Simulation summary

Crystal & Symmetry & Functional & Remark & Result \\
\hline
La4TiO4Se4 & C2/m & HSE06 with spin–orbit coupling & - & undoped carriers of each sign (900 K) 5.8e+16 per cm³ \\
MgZrN2 & Pnma & r2SCAN with spin–orbit coupling & - & undoped carriers of each sign (900 K) 1.2e+15 per cm³ \\
Sr3TeSe2 & P-3m1 & r2SCAN with spin–orbit coupling & - & undoped carriers of each sign (900 K) 4.4e+14 per cm³ \\
PrTeCl & P4/nmm & r2SCAN with spin–orbit coupling & The undoped crystal's own electrons and holes change the coefficient by 10 μV/K or more up to 10¹⁸ per cm³ at 600 K and up to 10¹⁹ at 900 K, and the second set's often at heavier doping and lower temperature too. Those values hang on the gap, and on giving electrons and holes the same relaxation time. r2SCAN usually makes a gap too narrow. In the DFT code and without spin-orbit coupling, HSE06 gives these bands a gap of 1.01 eV & undoped carriers of each sign (300 K) 1.3e+15 per cm³; undoped carriers of each sign (600 K) 3.2e+17 per cm³; undoped carriers of each sign (900 K) 2.8e+18 per cm³ \\